Q: What does DFT (r2SCAN) give for Pd8Ba2As (Amm2)?
A: The Ba 5p orbital occupancy per atom is 6.0, the Ba 5p-band center vs. EF (occupied states) is -12.92 eV, the Pd 4d orbital occupancy per atom is 9.4, the Pd 4d-band center vs. EF (occupied states) is -2.47 eV, the As 4s orbital occupancy per atom is 1.6 and the As 4s-band center vs. EF (occupied states) is -11.84 eV.

Q: What does r2SCAN+U give for InMnF4 (P-1)?
A: The F 2p orbital occupancy per atom is 5.6 and the F 2p-band center vs. VBM (occupied states) is -4.73 eV.

Q: What does DFT (r2SCAN) give for Zn3Ir2Ca (P6/mmm)?
A: The Ir 5d orbital occupancy per atom is 8.6, the Ir 5d-band center vs. EF (occupied states) is -2.29 eV, the Zn 3d orbital occupancy per atom is 10 and the Zn 3d-band center vs. EF (occupied states) is -7.20 eV.

Q: What does DFT (r2SCAN) give for Sn2Pt9Ta (P4/mmm)?
A: The Sn 5p orbital occupancy per atom is 2.6 and the Sn 5p-band center vs. EF (occupied states) is -5.64 eV.

Task: estimate the DFT (r2SCAN) result for Ga2RhCo (P4/mmm).
Answer: Co 3d orbital occupancy per atom 8.0, Co 3d-band center vs. EF (occupied states) -2.05 eV, Rh 4d orbital occupancy per atom 8.4, Rh 4d-band center vs. EF (occupied states) -3.03 eV, Ga 4s orbital occupancy per atom 1.0 and Ga 4s-band center vs. EF (occupied states) -8.03 eV

Task: estimate the DFT (r2SCAN) result for LaMnFeGe2 (I-4m2).
Answer: Fe 3d orbital occupancy per atom 6.7, Fe 3d-band center vs. EF (occupied states) -2.71 eV, Ge 4s orbital occupancy per atom 1.4, Ge 4s-band center vs. EF (occupied states) -9.02 eV, Ge 4p orbital occupancy per atom 3.2 and Ge 4p-band center vs. EF (occupied states) -2.97 eV

Task: estimate the r2SCAN+rVV10 result for ScBiK2Se4 (P2/m).
Answer: K 3p orbital occupancy per atom 6.0, K 3p-band center vs. VBM (occupied states) -13.58 eV, Bi 6s orbital occupancy per atom 2.0, Bi 6s-band center vs. VBM (occupied states) -9.90 eV, Bi 6p orbital occupancy per atom 2.3 and Sc 3d orbital occupancy per atom 1.5

Q: What does DFT (r2SCAN) give for Sc4Co3Ga16 (P4/mmm)?
A: The Sc 3d orbital occupancy per atom is 2.0, the Sc 3d-band center vs. EF (occupied states) is -2.33 eV, the Co 3d orbital occupancy per atom is 8.0, the Co 3d-band center vs. EF (occupied states) is -1.81 eV, the Ga 4s orbital occupancy per atom is 1.1 and the Ga 4s-band center vs. EF (occupied states) is -6.74 eV.

Task: estimate the r2SCAN+rVV10 result for C5H6N2O2S (P-1).
Answer: N 2p orbital occupancy per atom 3.9, N 2p-band center vs. VBM (occupied states) -3.71 eV, S 3p orbital occupancy per atom 1.6 and S 3p-band center vs. VBM (occupied states) -6.84 eV

Q: What does DFT (r2SCAN) give for α-tin(II) tungstate?
A: The O 2p orbital occupancy per atom is 4.9 and the O 2p-band center vs. VBM (occupied states) is -4.03 eV.

Q: What does DFT (r2SCAN) give for In3CoTi12 (P4/mmm)?
A: The Ti 3d orbital occupancy per atom is 2.9, the Ti 3d-band center vs. EF (occupied states) is -1.51 eV, the Co 3d orbital occupancy per atom is 7.7, the Co 3d-band center vs. EF (occupied states) is -2.59 eV, the In 5s orbital occupancy per atom is 1.2 and the In 5s-band center vs. EF (occupied states) is -6.37 eV.

Task: estimate the DFT (r2SCAN) result for Rh3ZnAl2 (P4/mmm).
Answer: Rh 4d orbital occupancy per atom 8.6, Rh 4d-band center vs. EF (occupied states) -2.78 eV, Zn 3d orbital occupancy per atom 10, Zn 3d-band center vs. EF (occupied states) -7.06 eV, Al 3p orbital occupancy per atom 2.1 and Al 3p-band center vs. EF (occupied states) -4.29 eV

Task: estimate the r2SCAN+rVV10 result for Ag2Sn2Te3 (P21/c).
Answer: Ag 4d orbital occupancy per atom 9.8, Ag 4d-band center vs. EF (occupied states) -4.89 eV, Sn 5s orbital occupancy per atom 1.8, Sn 5s-band center vs. EF (occupied states) -6.86 eV, Sn 5p orbital occupancy per atom 2.0 and Te 5s orbital occupancy per atom 1.8

Q: What does DFT (r2SCAN) give for RhCoTa2Ge2 (Pm)?
A: The Ge 4s orbital occupancy per atom is 1.4, the Ge 4s-band center vs. VBM (occupied states) is -9.00 eV, the Ge 4p orbital occupancy per atom is 3.1 and the Ge 4p-band center vs. VBM (occupied states) is -3.07 eV.

Q: What does DFT (r2SCAN) give for Pd4Zr3Sb4 (Pm)?
A: The Zr 4d orbital occupancy per atom is 3.1, the Zr 4d-band center vs. EF (occupied states) is -2.51 eV, the Pd 4d orbital occupancy per atom is 9.3, the Pd 4d-band center vs. EF (occupied states) is -3.64 eV, the Sb 5s orbital occupancy per atom is 1.5 and the Sb 5s-band center vs. EF (occupied states) is -10.27 eV.

Task: estimate the DFT (r2SCAN) result for La2GeSi2 (Cmcm).
Answer: Ge 4p orbital occupancy per atom 2.8, Ge 4p-band center vs. EF (occupied states) -2.77 eV, Si 3p orbital occupancy per atom 2.7 and Si 3p-band center vs. EF (occupied states) -3.60 eV

Q: What does DFT (r2SCAN) give for Ti2PdZn8 (C2/m)?
A: The Ti 3d orbital occupancy per atom is 3.3, the Ti 3d-band center vs. EF (occupied states) is -1.61 eV, the Pd 4d orbital occupancy per atom is 9.6, the Pd 4d-band center vs. EF (occupied states) is -3.46 eV, the Zn 3d orbital occupancy per atom is 10 and the Zn 3d-band center vs. EF (occupied states) is -7.71 eV.

Q: What does DFT (r2SCAN) give for Sn2Ga3IrY3 (P-62m)?
A: The Ga 4p orbital occupancy per atom is 2.2, the Ga 4p-band center vs. EF (occupied states) is -3.81 eV, the Sn 5s orbital occupancy per atom is 1.2, the Sn 5s-band center vs. EF (occupied states) is -8.16 eV, the Sn 5p orbital occupancy per atom is 2.9 and the Sn 5p-band center vs. EF (occupied states) is -2.93 eV.

Q: What does DFT (r2SCAN) give for beta-protactinium hydride?
A: The Pa 6d orbital occupancy per atom is 2.6, the Pa 6d-band center vs. EF (occupied states) is -4.60 eV, the Pa 5f orbital occupancy per atom is 1.8, the Pa 5f-band center vs. EF (occupied states) is -1.21 eV, the H 1s orbital occupancy per atom is 1.0 and the H 1s-band center vs. EF (occupied states) is -5.22 eV.

Task: estimate the DFT (r2SCAN) result for skutterudite Os4PrP12.
Answer: Pr 5d orbital occupancy per atom 2.1, Pr 5d-band center vs. EF (occupied states) -3.92 eV, Os 5d orbital occupancy per atom 7.2, Os 5d-band center vs. EF (occupied states) -2.43 eV, P 3p orbital occupancy per atom 3.4 and P 3p-band center vs. EF (occupied states) -3.92 eV

Q: What does r2SCAN+U give for MgNiTiP3O12 (R3c)?
A: The Ni 3d orbital occupancy per atom is 8.0, the Ni 3d-band center vs. EF (occupied states) is -3.03 eV, the Ti 3d orbital occupancy per atom is 1.9, the Ti 3d-band center vs. EF (occupied states) is -4.48 eV, the P 3p orbital occupancy per atom is 1.0 and the P 3p-band center vs. EF (occupied states) is -5.56 eV.

Q: What does DFT (r2SCAN) give for AgNd3SiS7 (P6_3)?
A: The Ag 4d orbital occupancy per atom is 9.8, the Ag 4d-band center vs. VBM (occupied states) is -3.77 eV, the Nd 5d orbital occupancy per atom is 1.8, the Si 3p orbital occupancy per atom is 2.2, the S 3p orbital occupancy per atom is 4.7 and the S 3p-band center vs. VBM (occupied states) is -2.30 eV.

Q: What does r2SCAN+rVV10 give for C16H14Cl2N2O2 (P-1)?
A: The N 2p orbital occupancy per atom is 3.3, the N 2p-band center vs. VBM (occupied states) is -4.52 eV, the Cl 3p orbital occupancy per atom is 5.1 and the Cl 3p-band center vs. VBM (occupied states) is -3.37 eV.

Q: What does r2SCAN+rVV10 give for Ag3SbCl8 (C222)?
A: The Ag 4d orbital occupancy per atom is 9.9, the Ag 4d-band center vs. VBM (occupied states) is -2.18 eV, the Sb 5s orbital occupancy per atom is 0.9, the Sb 5s-band center vs. VBM (occupied states) is -9.83 eV, the Sb 5p orbital occupancy per atom is 2.2 and the Cl 3p orbital occupancy per atom is 5.4.

Q: What does DFT (r2SCAN) give for Zn3LaP3 (Pnma)?
A: The La 5d orbital occupancy per atom is 2.0, the La 4f orbital occupancy per atom is 0.2, the La 4f-band center vs. VBM (occupied states) is -1.78 eV, the Zn 3d orbital occupancy per atom is 10, the Zn 3d-band center vs. VBM (occupied states) is -7.34 eV and the P 3p orbital occupancy per atom is 4.4.

Q: What does DFT (r2SCAN) give for AuIn2Ga (R3m)?
A: The Au 5d orbital occupancy per atom is 9.6, the Au 5d-band center vs. EF (occupied states) is -5.13 eV, the In 5s orbital occupancy per atom is 1.2, the In 5s-band center vs. EF (occupied states) is -5.39 eV, the In 5p orbital occupancy per atom is 1.9 and the In 5p-band center vs. EF (occupied states) is -3.67 eV.

Task: estimate the r2SCAN+rVV10 result for NiNb2Te6 (C2/m).
Answer: Te 5p orbital occupancy per atom 4.2 and Te 5p-band center vs. EF (occupied states) -3.04 eV

Task: estimate the DFT (r2SCAN) result for titanium diphosphide (TiP2) (P4/nmm).
Answer: Ti 3d orbital occupancy per atom 3.0, Ti 3d-band center vs. EF (occupied states) -2.71 eV, P 3p orbital occupancy per atom 3.5 and P 3p-band center vs. EF (occupied states) -4.38 eV

Task: estimate the DFT (r2SCAN) result for Hf3InF15 (R-3c).
Answer: F 2p orbital occupancy per atom 5.6 and F 2p-band center vs. VBM (occupied states) -1.74 eV

Q: What does DFT (r2SCAN) give for Al8TiLa3 (R3m)?
A: The La 5d orbital occupancy per atom is 2.5, the La 5d-band center vs. EF (occupied states) is -2.16 eV, the La 4f orbital occupancy per atom is 0.2, the La 4f-band center vs. EF (occupied states) is -1.41 eV, the Ti 3d orbital occupancy per atom is 2.8 and the Ti 3d-band center vs. EF (occupied states) is -1.09 eV.

Task: estimate the DFT (r2SCAN) result for TiKRbO3 (P2_1/m).
Answer: Rb 4p orbital occupancy per atom 6.0, Rb 4p-band center vs. VBM (occupied states) -9.61 eV, K 3p orbital occupancy per atom 6.0, K 3p-band center vs. VBM (occupied states) -12.11 eV, Ti 3d orbital occupancy per atom 2.1 and Ti 3d-band center vs. VBM (occupied states) -2.21 eV

Q: What does DFT (r2SCAN) give for Zn2AuBa4 (Cmcm)?
A: The Ba 5p orbital occupancy per atom is 6.0, the Ba 5p-band center vs. EF (occupied states) is -14.54 eV, the Au 5d orbital occupancy per atom is 9.9, the Au 5d-band center vs. EF (occupied states) is -4.57 eV, the Zn 3d orbital occupancy per atom is 10 and the Zn 3d-band center vs. EF (occupied states) is -7.37 eV.